Simulation summary

r2SCAN+rVV10 with HSE06 band edges run on Bi2TeS2 (R3m), Eu on Bi's site, site 3a at 0 0 0.21, in the growth that favours it most finished: defect formation energy of the +1 charge state for EF at the valence band edge = 0.74 eV, defect formation energy of the 0 charge state for EF at the valence band edge = 0.40 eV, defect formation energy of the -1 charge state for EF at the valence band edge = 1.04 eV, defect formation energy of the -2 charge state for EF at the valence band edge = 2.59 eV
r2SCAN+SOC run on LaPt₄CuGa₂ (11-20) (#166), 6.4 Å slab finished: work function Φ = 4.41 eV
DSH run on BaSrCa₂Sb₂O (#107) finished: theoretical E_gap = 1.34 eV
DFT-HSE06 run on SrCuScSe₃ (#11), Li dopant on a Sr site finished: acceptor ionization energy (0/−1) = 0.04 eV, (0/−1) acceptor level below the conduction band = 1.26 eV